With r²SCAN+rVV10, we obtain for Ia-3 Pr2O3(110) on P42/mnm SnO2(100) a work of separation of 1.03 J/m², a shortest distance across of 1.99 Å and an interface dipole of -2.75 eV.
Calculations on cubic ScS(100) on top of cubic SrO(100), lattice match 2 with r²SCAN+rVV10 (remark: this method failed a lab check: work of separation) yield a work of separation of 0.604 J/m².
With r²SCAN+rVV10, we obtain for Fm-3m Au(100) on Pnma IrGe(001) a work of separation of 2.39 J/m², a shortest distance across of 2.49 Å and a contact potential of 0.422 eV.
Calculations on CsCl-type SmRh(110) on top of tetragonal CoSn2(101) with r²SCAN+rVV10 yield a work of separation of 2.34 J/m², a shortest distance across of 2.58 Å and a contact potential of -0.92 eV.
Calculations on I41/amd Zr9S2(001) on Pnnm NiSb2(101) with r²SCAN+rVV10 yield a work of separation of 3.10 J/m², a shortest distance across of 2.60 Å and a contact potential of -1.12 eV.
Calculations on an Ir(001)/HfSiO4(100) (zircon structure) stack with r²SCAN+rVV10 (remark: this method failed a lab check: a work of adhesion's change between two substrates) yield a work of separation of 1.26 J/m², a work of adhesion (at most twice the metal's surface energy) of 1.26 J/m² and a contact angle of 130 degrees.
Calculations on D0a TaNi3(001) on top of rhombohedral RhF3(0001) with r²SCAN+rVV10 (remark: this method failed a lab check: work of separation) yield a work of separation of 2.99 J/m².
Calculations on a Co(0001)/LiCl(110) (rock salt structure) stack with r²SCAN+rVV10 (remark: this method failed a lab check: a work of adhesion's change between two substrates) yield a work of separation of 0.64 J/m², a work of adhesion (at most twice the metal's surface energy) of 0.64 J/m² and a contact angle of 138 degrees.